Task: estimate the r2SCAN+rVV10 result for cubic TiN(100) deposited on tetragonal LaOCl(001) (remark: this method failed a lab check: work of separation).
Answer: separation work 0.482 J/m^2

Q: What does r2SCAN+rVV10 give for cubic InP(110) deposited on cubic ZnSe(110)?
A: The separation work is 1.40 J/m^2, the distance between the closest film and substrate atoms is 2.32 angstrom and the interface dipole is -0.10 eV.

Task: estimate the r2SCAN+rVV10 result for cubic Co2MnSi(111) deposited on cubic CdF2(111) (remark: this method failed a lab check: work of separation).
Answer: separation work 1.47 J/m^2

Task: estimate the r2SCAN+rVV10 result for Pnma SnSe(100) on Pnma CuSbS2(001).
Answer: separation work 0.44 J/m^2, shortest nearest-neighbor distance across the interface 2.52 angstrom and interface dipole -0.41 eV